Simulation summary

PBEsol run on intermetallic Ti4MnCu3 (space group P4/mmm) finished: net magnetic moment per formula unit = 1.23 μB
r2SCAN run on intermetallic MoFeAl (space group I4mm) finished: total magnetic moment = 0.00 μB per formula unit